Calculated properties

DFT (r2SCAN) predicts that Ga2Sr3Ge4 in C2/m, monoclinic has a DOS(EF) of 0.41 per eV per atom. DFT (r2SCAN) gives PdIrCaSi2 in I-4m2, tetragonal a DOS(EF) of 0.54 per eV per atom. DFT (r2SCAN) gives In3V2Sc4N3 in C2/c, monoclinic a DOS(EF) of 0.35 per eV per atom. DFT (r2SCAN) predicts that InMg2Sc in Amm2, orthorhombic has a DOS(EF) of 0.42 per eV per atom. DFT (r2SCAN) predicts that AlW3 in Cmmm, orthorhombic has a DOS(EF) of 0.40 per eV per atom. DFT (r2SCAN) gives WNb14Zr in Cmmm, orthorhombic a DOS(EF) of 1.36 per eV per atom. DFT (r2SCAN) predicts that Np2AcLiN4 in Cmcm, orthorhombic has a DOS(EF) of 0.099 per eV per atom. DFT (r2SCAN) predicts that Sn2InBa8 in C2/m, monoclinic has a DOS(EF) of 0.32 per eV per atom. DFT (r2SCAN) predicts that UGeSe in I4/mmm, tetragonal has a DOS(EF) of 0.87 per eV per atom. DFT (r2SCAN) predicts that NiV3Ti2 in R-3m, rhombohedral has a DOS(EF) of 0.88 per eV per atom. r2SCAN+U predicts that Mn2YBaO5 in P4/mmm, tetragonal has a DOS(EF) of 0.083 per eV per atom. DFT (r2SCAN) gives Al3Cu2PdSc3 in P-62m, hexagonal a DOS(EF) of 0.50 per eV per atom. DFT (r2SCAN) predicts that Ga2Co6Zr3 in Im-3m, cubic has a DOS(EF) of 0.87 per eV per atom. DFT (r2SCAN) predicts that In2Au2AgMg5 in P4/mbm, tetragonal has a DOS(EF) of 0.32 per eV per atom. DFT (r2SCAN) gives Bi2CoSc6 in P-62m, hexagonal a DOS(EF) of 0.60 per eV per atom. DFT (r2SCAN) predicts that Pd3Mg2Y in P4/mmm, tetragonal has a DOS(EF) of 0.42 per eV per atom. r2SCAN+rVV10 predicts that RuCl2F5 in P-1, triclinic has a DOS(EF) of 0.32 per eV per atom. DFT (r2SCAN) predicts that V3TaC2 in Imma, orthorhombic has a DOS(EF) of 0.65 per eV per atom. DFT (r2SCAN) gives Sn3Al3La2 in Pmmm, orthorhombic a DOS(EF) of 0.56 per eV per atom. DFT (r2SCAN) gives BaPt3 in R-3m a DOS(EF) of 0.53 per eV per atom. DFT (r2SCAN) gives ThZn4 in I4/mmm a DOS(EF) of 0.43 per eV per atom. DFT (r2SCAN) predicts that In2RuLa4 in P21/m, monoclinic has a DOS(EF) of 0.71 per eV per atom. DFT (r2SCAN) gives Ni13La4C4 in Cmmm, orthorhombic a DOS(EF) of 0.48 per eV per atom. DFT (r2SCAN) predicts that Cu4Mg in I4/m, tetragonal has a DOS(EF) of 0.29 per eV per atom. DFT (r2SCAN) predicts that WK5O6 in C2/m, monoclinic has a DOS(EF) of 0.66 per eV per atom. DFT (r2SCAN) gives SrAuIn5 in P4/mmm a DOS(EF) of 0.42 per eV per atom. DFT (r2SCAN) predicts that AuCu2Ti3 in P4mm, tetragonal has a DOS(EF) of 0.73 per eV per atom. DFT (r2SCAN) gives ReMgSr2O6 in C2/m, monoclinic a DOS(EF) of 0.35 per eV per atom. DFT (r2SCAN) gives CuRh2Sr in R3m, rhombohedral a DOS(EF) of 0.74 per eV per atom. DFT (r2SCAN) gives Nb3MoIr4 in Pmmm a DOS(EF) of 0.71 per eV per atom. DFT (r2SCAN) gives La3Al2 in P4/mbm a DOS(EF) of 0.97 per eV per atom. DFT (r2SCAN) predicts that Ga5Co6Nb in Cmmm, orthorhombic has a DOS(EF) of 0.33 per eV per atom.